Calculated properties

| Formula | Space group | Case | Functional | Remark | Result |
|---|---|---|---|---|---|
| ordered Hf0.5Zr2.5Si2 | P4/m, No. 83 | - | r²SCAN | - | volume 18.6 Å³/atom |
| Sn3AsTe2 | C2/c | - | r²SCAN+rVV10 | - | field gradient Vzz (As) -2.47 ×10²¹ V/m²; field gradient's asymmetry (As) 0.94; quadrupole coupling size (As) 18.6 MHz; highest NQR line (As) 10.6 MHz; field gradient Vzz (Te) -7.17 ×10²¹ V/m²; field gradient's asymmetry (Te) 0.55 |
| Li2HgSiSe4(100) slab | I-42m, No. 121 | 8.6 Å film | HSE12 | - | theoretical band gap 1.68 eV |
| K3NdP2S8 | P21/c | - | r²SCAN+rVV10 | 4f levels left out | gap slope with pressure -94.7 meV/GPa; theoretical gap slope with log volume 1.82 eV; theoretical least direct gap slope with log volume 1.82 eV; hydrostatic bulk modulus 19.2 GPa |
| amorphous Ti59Ba24Ta17 oxide | - | - | r²SCAN+rVV10 | a learned potential made the glass | density 5.157 g/cm³; Young's modulus 88.777 GPa; mean coordination of the cations 6.310; mean bond length 2.241 Å; formation energy -3.319 eV/atom |
| Tb2SnS5 | Pbam | electrons | HSE06 | - | Seebeck coefficient at 600 K (doping 1e+18 per cm³) -430 μV/K; Seebeck coefficient at 600 K (doping 1e+19 per cm³) -240 μV/K; Seebeck coefficient at 600 K (doping 1e+20 per cm³) -105 μV/K |
| TbTiSi | P4/nmm, No. 129 | - | r²SCAN | - | wavelength (dip in reflectance) 740 nm; reflectance (dip in reflectance) 43 % |
| amorphous cobalt-tantalum-boron (77 at.% Co, 5 at.% Ta and 18 at.% B) | - | - | r²SCAN | a learned potential made the glass | harmonic heat capacity (500 K) 0.419 J/(g K); harmonic heat capacity (600 K) 0.426 J/(g K) |
| Ta3Ir | Pm-3n, No. 223 | - | r²SCAN | - | plasma frequency 3.86 eV; rms Fermi velocity 5.89 ×10⁵ m/s; resistivity times mean free path 19.7 ×10⁻¹⁶ Ω m² |
| CsLiHgTe2 | I-4m2, No. 119 | Ag_Hg center, in the growth that favours it most | r²SCAN+rVV10 with HSE06 band edges | further charges may be stable | formation energy with Fermi level in mid gap -0.03 eV |
| K3AgPu2O9 | P-3m1, No. 164 | - | r²SCAN | - | energy above hull 37 meV/atom; cohesive energy 4.61 eV/atom; density 6.23 g/cm³; formation energy with spin-orbit coupling -2.185 eV/atom |
| Y5Rh4Ir | P4/mmm, No. 123 | - | r²SCAN | - | shear modulus 33.0 GPa; Young's modulus 90.7 GPa; Poisson ratio 0.37; density 8.73 g/cm³; hydrostatic bulk modulus 121 GPa |